{"formula": "Sn₂GeF₆", "sg": "P-1, no. 2", "case": "holes", "xc": "r2SCAN with spin–orbit coupling", "maximum PF/τ at room temperature [×10¹⁰ W/(m K² s)]": 10, "maximum PF/τ at 600 K [×10¹⁰ W/(m K² s)]": 19, "maximum PF/τ at 900 K [×10¹⁰ W/(m K² s)]": 23}
{"formula": "SnGeTe2", "sg": "R-3m", "case": "electrons", "xc": "HSE06 with spin–orbit coupling", "maximum PF/τ at room temperature [×10¹⁰ W/(m K² s)]": 63, "maximum PF/τ at 600 K [×10¹⁰ W/(m K² s)]": 220, "maximum PF/τ at 900 K [×10¹⁰ W/(m K² s)]": 410}
{"formula": "bismuth tellurochloride (BiTeCl)", "sg": "P6₃mc, no. 186", "case": "holes", "xc": "HSE06 with spin–orbit coupling", "maximum PF/τ at room temperature with a Seebeck coefficient of at least 100 μV/K in magnitude [×10¹⁰ W/(m K² s)]": 2.3, "maximum PF/τ at 600 K with a Seebeck coefficient of at least 100 μV/K in magnitude [×10¹⁰ W/(m K² s)]": 6.4, "maximum PF/τ at 900 K with a Seebeck coefficient of at least 100 μV/K in magnitude [×10¹⁰ W/(m K² s)]": 18}
{"formula": "La₂GeMoO₈", "sg": "I-4, no. 82", "case": "holes", "xc": "HSE06 with spin–orbit coupling", "maximum PF/τ at room temperature [×10¹⁰ W/(m K² s)]": 17, "maximum PF/τ at 600 K [×10¹⁰ W/(m K² s)]": 19, "maximum PF/τ at 900 K [×10¹⁰ W/(m K² s)]": 18}
{"formula": "Rh2O3(II)-type alumina", "case": "conduction electrons", "xc": "r2SCAN with spin–orbit coupling", "maximum PF/τ at room temperature [×10¹⁰ W/(m K² s)]": 2.6, "maximum PF/τ at 600 K [×10¹⁰ W/(m K² s)]": 7.1, "maximum PF/τ at 900 K [×10¹⁰ W/(m K² s)]": 13}
{"formula": "NaCl-type praseodymium bismuthide", "case": "conduction electrons", "xc": "r2SCAN with spin–orbit coupling", "remark": "The undoped crystal's own electrons and holes change the coefficient by 10 μV/K or more up to 10²¹ per cm³ at 300 K, up to 10²¹ at 600 K and up to 10²¹ at 900 K, and the second set's often at heavier doping and lower temperature too. Those values hang on the overlap, and on giving electrons and holes the same relaxation time. r2SCAN can close a real gap. In the DFT code and without spin-orbit coupling, HSE06 gives these bands no gap", "maximum PF/τ at room temperature [×10¹⁰ W/(m K² s)]": 2.2, "maximum PF/τ at 600 K [×10¹⁰ W/(m K² s)]": 8.5, "maximum PF/τ at 900 K [×10¹⁰ W/(m K² s)]": 18}
{"formula": "Mo2Se3S", "sg": "P3m1", "case": "electrons", "xc": "HSE06 with spin–orbit coupling", "maximum PF/τ at room temperature with a Seebeck coefficient of at least 100 μV/K in magnitude [×10¹⁰ W/(m K² s)]": 8.6}
{"formula": "cesium hexafluoroantimonate (CsSbF₆)", "sg": "R-3, no. 148", "case": "conduction electrons", "xc": "r2SCAN with spin–orbit coupling", "maximum PF/τ at room temperature [×10¹⁰ W/(m K² s)]": 3.7, "maximum PF/τ at 600 K [×10¹⁰ W/(m K² s)]": 9.6, "maximum PF/τ at 900 K [×10¹⁰ W/(m K² s)]": 15}
{"formula": "BaSi₇P₁₀", "sg": "P1, no. 1", "case": "conduction electrons", "xc": "HSE06 with spin–orbit coupling", "maximum PF/τ at room temperature [×10¹⁰ W/(m K² s)]": 8.7, "maximum PF/τ at 600 K [×10¹⁰ W/(m K² s)]": 27, "maximum PF/τ at 900 K [×10¹⁰ W/(m K² s)]": 46}
{"formula": "AlInCu₂Se₄", "sg": "I-4, no. 82", "case": "conduction electrons", "xc": "HSE06 with spin–orbit coupling", "maximum PF/τ at room temperature [×10¹⁰ W/(m K² s)]": 1.5, "maximum PF/τ at 600 K [×10¹⁰ W/(m K² s)]": 4.0, "maximum PF/τ at 900 K [×10¹⁰ W/(m K² s)]": 7.1}
{"formula": "In₂ZnGeN₄", "sg": "I-42m, no. 121", "case": "holes", "xc": "r2SCAN with spin–orbit coupling", "remark": "The undoped crystal's own electrons and holes change the coefficient by 10 μV/K or more up to 10¹⁹ per cm³ at 900 K, and the second set's often at heavier doping and lower temperature too. Those values hang on the gap, and on giving electrons and holes the same relaxation time. r2SCAN usually makes a gap too narrow. HSE06 gives these bands a gap of 1.54 eV", "maximum PF/τ at room temperature [×10¹⁰ W/(m K² s)]": 27, "maximum PF/τ at 600 K [×10¹⁰ W/(m K² s)]": 65, "maximum PF/τ at 900 K [×10¹⁰ W/(m K² s)]": 90}
{"formula": "scandium(III) telluride (Sc₂Te₃)", "sg": "C2/m, no. 12", "case": "conduction electrons", "xc": "r2SCAN with spin–orbit coupling", "remark": "The undoped crystal's own electrons and holes change the coefficient by 10 μV/K or more up to 10²⁰ per cm³ at 300 K, up to 10²⁰ at 600 K and up to 10²⁰ at 900 K, and the second set's often at heavier doping and lower temperature too. Those values hang on the overlap, and on giving electrons and holes the same relaxation time. r2SCAN can close a real gap. HSE06 gives these bands a gap of 0.22 eV", "maximum PF/τ at room temperature with a Seebeck coefficient of at least 100 μV/K in magnitude [×10¹⁰ W/(m K² s)]": 10}
{"formula": "ErSCl", "sg": "Pmmn", "case": "electrons", "xc": "r2SCAN with spin–orbit coupling", "maximum PF/τ at room temperature [×10¹⁰ W/(m K² s)]": 17, "maximum PF/τ at 600 K [×10¹⁰ W/(m K² s)]": 52, "maximum PF/τ at 900 K [×10¹⁰ W/(m K² s)]": 83}
{"formula": "trigonal magnesium antimonide", "case": "holes", "xc": "r2SCAN with spin–orbit coupling", "remark": "The undoped crystal's own electrons and holes change the coefficient by 10 μV/K or more up to 10¹⁸ per cm³ at 600 K and up to 10¹⁹ at 900 K, and the second set's often at heavier doping and lower temperature too. Those values, of which some even have their sign reversed, hang on the gap, and on giving electrons and holes the same relaxation time. r2SCAN usually makes a gap too narrow. HSE06 gives these bands a gap of 0.48 eV", "maximum PF/τ at room temperature [×10¹⁰ W/(m K² s)]": 3.7, "maximum PF/τ at 600 K [×10¹⁰ W/(m K² s)]": 10, "maximum PF/τ at 900 K [×10¹⁰ W/(m K² s)]": 23}
{"formula": "SnAg₃P₇", "sg": "P2₁/m, no. 11", "case": "conduction electrons", "xc": "HSE06 with spin–orbit coupling", "maximum PF/τ at room temperature [×10¹⁰ W/(m K² s)]": 9.9, "maximum PF/τ at 600 K [×10¹⁰ W/(m K² s)]": 25, "maximum PF/τ at 900 K [×10¹⁰ W/(m K² s)]": 38}
{"formula": "liberite (lithium beryllium silicate)", "case": "holes", "xc": "r2SCAN with spin–orbit coupling", "maximum PF/τ at room temperature [×10¹⁰ W/(m K² s)]": 12, "maximum PF/τ at 600 K [×10¹⁰ W/(m K² s)]": 23, "maximum PF/τ at 900 K [×10¹⁰ W/(m K² s)]": 24}